compound & space group & functional & remark & result \\
\hline
ilmenite magnesium titanate & - & HSE & - & volume of the conventional unit cell (hexagonal axes) 305.4 Å³; number of formula units Z 6 \\
In3AsS2 & C2/m & HSE & - & volume of the conventional unit cell (12 atoms) 270.0 Å³ \\
TaWMoN3 & P3m1 & GGA-PBEsol & - & volume of the conventional unit cell (Z = 1) 61.26 Å³; volume per atom 10.21 Å³ \\
NaMnPaN3 & C2/m & r²SCAN & - & volume of the conventional unit cell (Z = 4) 318.0 Å³ \\
LiTaO3 & R-3c & r2SCAN+SOC & - & volume of the conventional unit cell (hexagonal axes, 30 atoms) 318.0 Å³ \\
ZrInSb2 & Amm2 & r²SCAN & - & volume of the conventional unit cell 200.9 Å³; number of formula units Z 2 \\
Pt5Ag & Cmmm & PET-OMAD-S (machine-learned potential) & - & volume of the conventional unit cell 182.0 Å³; number of formula units Z 2 \\
sigma-Ta2Al & - & revPBE & - & volume of the conventional unit cell 522.6 Å³; number of atoms in the cell 30 \\
VCr2 & I4/mmm & PET-OMat-S (machine-learned potential) & - & volume of the conventional unit cell 72.37 Å³; number of formula units Z 2 \\
Hf2Nb3N5 & I4/mmm & SevenNet-0 (machine-learned potential) & - & volume of the conventional unit cell 227.6 Å³; number of formula units Z 2 \\
Eu3Cu2In9 & Immm & r²SCAN & - & volume of the conventional unit cell 686.6 Å³; number of atoms in the cell 28 \\
Heusler Co2MnGa & Fm-3m & AM05 & - & volume of the conventional unit cell 178.1 Å³; number of formula units Z 4; volume per atom 11.13 Å³ \\
MgZnO2 & P-4m2 & CHGNet 0.3.0 (machine-learned potential) & - & volume of the conventional unit cell 49.46 Å³; number of formula units Z 1 \\
Rb2K4CdP2Te & R-3m & r²SCAN & - & volume of the conventional unit cell (hexagonal axes, Z = 3) 1214 Å³ \\
scandium niobate & C2/m & HSE & - & volume of the conventional unit cell 326.5 Å³; number of atoms in the cell 24 \\
Mn3Co2Ni7 & P2/m & MEAM (force field) & - & volume of the conventional unit cell 135.3 Å³; number of formula units Z 1; volume per atom 11.27 Å³ \\
Pb5ZnSeTe5 & P3m1 & GGA-PBEsol & - & volume of the conventional unit cell 369.6 Å³; number of formula units Z 1; volume per atom 30.80 Å³ \\
GeHf2N4 & Pm & GGA-PBE & - & volume of the conventional unit cell 214.0 Å³; number of formula units Z 2; volume per atom 15.29 Å³ \\
BaCuAs & P-6m2 & vdW-DF2 & - & volume of the conventional unit cell 83.83 Å³; number of formula units Z 1 \\
HfZr2Ti3N6 & C2/m & PET-OMAD-S (machine-learned potential) & - & volume of the conventional unit cell 254.0 Å³; number of formula units Z 2 \\
Fe2CoNiB2 & Pma2 & PET-OMat-S (machine-learned potential) & - & volume of the conventional unit cell (12 atoms) 106.6 Å³ \\
Ba4Al3Si & Pmm2 & r²SCAN & - & volume of the conventional unit cell (8 atoms) 293.4 Å³ \\
OsTe2Br12 & C2/m & rVV10 & - & volume of the conventional unit cell (30 atoms) 977.9 Å³; volume per atom 32.60 Å³ \\
MgNbCuNi & F-43m & r²SCAN & - & volume of the conventional unit cell (16 atoms) 228.3 Å³; volume per atom 14.27 Å³ \\
Ac3SnSe2 & C2/c & r2SCAN+rVV10 & - & volume of the conventional unit cell 823.0 Å³; number of formula units Z 4 \\
KI & Pm-3m & r²SCAN & - & volume of the conventional unit cell 79.16 Å³; number of formula units Z 1 \\
SrNi4O8 & R-3m & GGA-PBEsol & - & volume of the conventional unit cell (hexagonal axes) 486.0 Å³; number of atoms in the cell 39 \\
Ga4Al3N7 & R3m & r²SCAN & - & volume of the conventional unit cell (hexagonal axes) 373.3 Å³; number of formula units Z 3 \\
LaThAl2 & P2_1/m & r²SCAN & - & volume of the conventional unit cell 226.6 Å³; number of atoms in the cell 8 \\
MgTiRuIr & F-43m & HSE & - & volume of the conventional unit cell 229.9 Å³; number of formula units Z 4 \\
InGaAl2Sb4 & Pm & PBE+D4 & - & volume of the conventional unit cell 244.0 Å³; number of formula units Z 1 \\
Mn4SSe3 & Cm & GGA-PBEsol & not the ground state & volume of the conventional unit cell 375.5 Å³; number of formula units Z 2 \\